Calculated properties

Q: What does HSE12s give for ordered Sc4ZrZn0.5Hg0.5 (I4/mmm, no. 139)?
A: The unit cell volume (24 atoms) is 566.1 Å³.

Task: estimate the HSE result for Ta2NbAg6 (R-3m).
Answer: unit cell volume (hexagonal axes) 463.8 Å³ and number of formula units Z 3

Q: What does r2SCAN+rVV10 give for LiBI4 (I-4, no. 82)?
A: The unit cell volume is 417.5 Å³, the number of formula units Z is 2 and the volume per atom is 34.79 Å³.

Task: estimate the r²SCAN result for Ni2Pd4AgBi (P4/mmm).
Answer: unit cell volume (8 atoms) 122.9 Å³